Computed values

Calculations on orthorhombic La2Ni3Ga2 (Cmcm) with r2SCAN yield a states at the Fermi level of 0.64 per eV per atom. Calculations on amorphous Al80P20 oxide with r²SCAN+rVV10 (remark: a learned potential made the glass) yield a Cahill-Pohl minimum thermal conductivity at 300 K of 1.3 W/(m K), a Cahill-Pohl minimum thermal conductivity at high temperature of 1.6 W/(m K), a longitudinal speed of sound of 7.07 km/s and a transverse speed of sound of 3.84 km/s. Calculations on LaSnSbO6 (P312) with r2SCAN yield a bulk modulus of 140 GPa. With HSE06+BSE, we obtain for trigonal ZrGe2O6 (P-31m) ([11-20]–[0001] shear strain: +2.25%) a binding energy of the lowest direct exciton of 0.616 eV, an energy of the lowest bright exciton of 4.872 eV and a refractive index at 589 nm with excitons of 2.145. With r²SCAN+rVV10, we obtain for I-42d MgGeAs2(110) on I-42d AgInS2(110), fit 3 (remark: this method missed its lab check) a valence offset (film less substrate) of 0.46 eV and a conduction offset (film less substrate) of 0.89 eV. Calculations on orthorhombic ordered Al0.25Ga0.75N (Pmm2) with GFN1-xTB (tight binding) yield a lowest optical phonon at the zone centre (negative if imaginary) of 101.9 cm⁻¹. With PBEsol, we obtain for orthorhombic HfCoNiSi2 (Cccm) (under biaxial strain of +2.4% in the (001) plane) a density of states within about 0.2 eV of the Fermi level of 0.621 states/eV per atom, an energy relative to the unstrained cell of 17.86 meV/atom and a mean in-plane stress, positive in tension of 8.880 GPa. With r²SCAN+rVV10, we obtain for amorphous (Al2O3)0.289(ZnO)0.519(In2O3)0.193 (remark: a learned potential made the glass) a harmonic heat capacity (500 K) of 0.605 J/(g K) and a harmonic heat capacity (600 K) of 0.628 J/(g K).